Crystal  Space group  Functional  Remark  Result
YAlGe  #109  SevenNet-l3i5 (machine-learned potential)  -  cell volume V (12 atoms) 253.7 Å³
InGa2AlSbAs3  #8  PET-OMAD-S (machine-learned potential)  -  volume of the conventional unit cell 407.8 Å³; number of formula units Z 2; volume per atom 25.49 Å³
AgCuSiS3  #9  r²SCANh  -  cell volume V (Z = 4) 461.5 Å³
Na2Ti3O7  #11  AM05  -  cell volume V 290.9 Å³; number of formula units Z 2; volume per atom 12.12 Å³
WMoN2  #156  PBE  -  unit cell volume 47.51 Å³; number of formula units Z 1
CdPbS2  #123  HSE06  -  conventional cell volume (4 atoms) 94.13 Å³; volume per atom 23.53 Å³
In3AsSb2  #119  WC  -  unit cell volume 386.8 Å³; number of atoms in the cell 12
Na2Se  #164  HSE06  -  unit cell volume (Z = 1) 94.70 Å³; volume per atom 31.57 Å³
Sr2HfSnSe6  #99  optPBE-vdW  -  volume of the conventional unit cell (Z = 1) 303.1 Å³; volume per atom 30.31 Å³
CuCrPbO4  #12  PBE+U  -  conventional cell volume 393.7 Å³; number of atoms in the cell 28; volume per atom 14.06 Å³
AuCu2PSe4  #121  PBEsol  -  conventional cell volume (Z = 2) 339.1 Å³
V4GeSn3  P2/m  r2SCAN  doubtful  unit cell volume 159.4 Å³; number of formula units Z 1